Computed values

hexagonal Ca3ZnAl3Ge2 in P-62m
functional: r²SCAN
ΔE_hull: 9 meV/atom
cohesive energy (E_coh): 3.43 eV/atom
DOS at EF: 0.30 per eV per atom
bare Sommerfeld coefficient: 6.48 mJ/(mol K²)
crystallographic density Dx: 3.65 g/cc

Mg3HgTe4 in P-43m
functional: r²SCAN
Gruneisen gamma at 300 K: 0.575
molar heat capacity at constant pressure and 300 K: 190.24 J/(mol K)
entropy at 298.15 K: 333.68 J/(mol K)